Computed values

C2 In2 Ti1 V3 (space group P3m1) | optB88-vdW | conventional cell volume: 111.9 Å³ | number of formula units Z: 1
C1 O3 Rb1 (space group R-3c) | r²SCAN | conventional cell volume (hexagonal axes): 604.7 Å³ | number of formula units Z: 6
Ge3 Hf4 Si5 (space group Cm) | PBEsol | conventional cell volume: 394.8 Å³ | number of formula units Z: 2
Al3 Co1 Mn2 (space group P4/mmm) | r²SCAN | conventional cell volume (6 atoms): 76.43 Å³
Eu2 Hg3 Nd3 (space group P6₃/mcm) | PBE+U | conventional cell volume (16 atoms): 514.6 Å³ | volume per atom: 32.16 Å³
Au1 Ga1 Li2 (space group F-43m) | PET-MAD-S 1.6 (machine-learned potential) | conventional cell volume: 236.0 Å³ | number of atoms in the cell: 16 | volume per atom: 14.75 Å³
C3H10CuO8 (space group P-1) | r2SCAN+rVV10 | conventional cell volume (Z = 2): 363.0 Å³ | volume per atom: 8.250 Å³
Ca3Cd (space group Pm-3m) | r²SCAN | conventional cell volume (4 atoms): 136.6 Å³ | volume per atom: 34.14 Å³
Ta3V6Hg2B16 (space group R-3m) | r²SCAN | conventional cell volume (hexagonal axes, Z = 3): 763.8 Å³ | volume per atom: 9.430 Å³
N4 Nb1 Zr4 (space group I4/m) | PET-MAD-S 1.6 (machine-learned potential) | conventional cell volume: 235.4 Å³ | number of formula units Z: 2 | volume per atom: 13.08 Å³
Cu2Pd3O5 (space group Cccm) | r2SCAN+U | conventional cell volume (40 atoms): 471.2 Å³
Lu5YN4 (space group R-3m) | PBEsol | conventional cell volume (hexagonal axes): 487.2 Å³ | number of formula units Z: 3